DFT results

compound & symmetry & functional & remark & energy of mixing ΔE_mix (reference states: KI and LiI, both in space group Fm3̄m) [meV/atom] \\
\hline
KLiI2 & P4/mmm & GGA-PBEsol & doubtful: the cell and its end members may not have kept one structure & 107.2 \\